| Crystal | Space group | Method | Result |
|---|---|---|---|
| orthorhombic francium mercury fluoride (FrHgF5) | Imma, #74 | r2SCAN | cell volume 599.5 Å³; number of formula units Z 4; volume per atom 21.41 Å³ |
| trigonal Cd2SSe | P3m1, #156 | Stillinger-Weber (force field) | cell volume 104.9 Å³; number of formula units Z 1 |
| SnNbF7 | P21/m | r2SCAN+rVV10 | cell volume (Z = 2) 238.0 Å³ |
| rhombohedral Y2AlCo3 intermetallic | R-3m, #166 | SCAN+rVV10 | cell volume (hexagonal axes, Z = 3) 278.2 Å³; volume per atom 15.45 Å³ |
| tetragonal GdSi2 (gadolinium disilicide) | I41/amd, #141 | r2SCAN | cell volume (12 atoms) 233.2 Å³; volume per atom 19.43 Å³ |
| C7H9N | Fdd2 | r2SCAN+rVV10 | cell volume 1213 Å³; number of formula units Z 8; volume per atom 8.917 Å³ |
| orthorhombic gadolinium scandium sulfide (GdScS3) | Pnma, #62 | revPBE | cell volume (Z = 4) 444.8 Å³ |
| monoclinic ZnWO4 (zinc tungstate) | P2/c, #13 | vdW-DF-cx | cell volume (Z = 2) 131.6 Å³; volume per atom 10.97 Å³ |